[r2SCAN+D4] CCl2Mo2 [P-3m1]: me* = 1.41 m0
[r2SCAN+rVV10] NbPS3 [R-3]: average volume per atom = 19.1 Å³/atom